Calculated properties

Crystal & Space group & Method & Result \\
\hline
anti-ThCr2Si2-type Gd$_2$BiO$_2$ & - & DFT (PBEsol) & cell volume 202.1 Å³; number of formula units Z 2 \\
FeCoPt$_2$O$_6$ & Cmmm & SevenNet-l3i5 (machine-learned potential) & unit-cell volume (20 atoms) 218.8 Å³ \\
ZrRuAl2 & Cmcm & DFT (r2SCAN) & unit cell volume (16 atoms) 271.4 Å³ \\
Se (selenium) & C222$_1$ & HSE06+D3 & volume of the unit cell 251.8 Å³; number of atoms in the cell 8; volume per atom 31.48 Å³ \\
Pd$_5$PtAl$_2$ & I4/mmm & EAM (force field) & unit cell volume 239.4 Å³; number of formula units Z 2; volume per atom 14.96 Å³ \\
In$_3$GaPAs$_3$ & Pmm2 & PBE+D3 & conventional cell volume 214.8 Å³; number of atoms in the cell 8; volume per atom 26.85 Å³ \\
Nd28C2O41 & P-3 & DFT (r2SCAN) & volume of the conventional unit cell 1105 Å³; number of formula units Z 1; volume per atom 15.57 Å³ \\
TaCo$_8$ & I4/mmm & DFT (PBEsol) & unit cell volume (18 atoms) 197.7 Å³ \\
TaZrWSi$_6$ & Fmm2 & DFT (PBEsol) & cell volume V 525.7 Å³; number of atoms in the cell 36 \\
GeCO$_4$ & C2 & DFT (PBE) & unit cell volume (Z = 4) 347.3 Å³ \\
FeBrF$_2$ & C222$_1$ & r2SCAN+U & conventional cell volume (16 atoms) 256.0 Å³; volume per atom 16.00 Å³ \\
Ti$_2$TaC$_3$ & P-3m1 & DFT (r2SCAN) & cell volume V (Z = 1) 62.94 Å³ \\
GeTiO$_4$ & P6$_3$ & DFT (PBEsol) & volume of the conventional unit cell (Z = 2) 257.3 Å³; volume per atom 21.44 Å³ \\
BaPtZn$_2$Si & I4mm & AM05 & unit-cell volume 200.1 Å³; number of atoms in the cell 10 \\
Mg$_2$STe & P3m1 & DFT (PBEsol) & unit cell volume 110.0 Å³; number of formula units Z 1 \\
TlBaInF6 & F-43m & hybrid DFT (HSE06) & volume of the unit cell (Z = 4) 629.3 Å³ \\
Co$_3$Ge & Pm-3m & OFR2 & unit cell volume (4 atoms) 43.55 Å³ \\
Rb$_2$MnCl$_5$Br & I4mm & DFT (r2SCAN) & cell volume V 501.7 Å³; number of atoms in the cell 18 \\
Sc$_6$C$_5$N & C2/m & DFT (r2SCAN) & volume of the conventional unit cell (24 atoms) 301.3 Å³ \\
Cs$_2$RbCl$_3$ & P4/mmm & r2SCAN+rVV10 & unit cell volume (Z = 1) 195.1 Å³ \\
Cu$_2$GeSe$_4$ & I-42m & DFT (r2SCAN) & cell volume 316.0 Å³; number of atoms in the cell 14 \\
ScSbO$_4$ & Cmmm & r2SCAN+rVV10 & unit-cell volume (Z = 2) 141.4 Å³; volume per atom 11.78 Å³ \\
lutetium hafnate pyrochlore & - & SevenNet-0 (machine-learned potential) & conventional cell volume 1121 Å³; number of atoms in the cell 88; volume per atom 12.74 Å³ \\
Na5Y4Si4O16F & I-4 & DFT (r2SCAN) & volume of the unit cell (Z = 2) 720.6 Å³ \\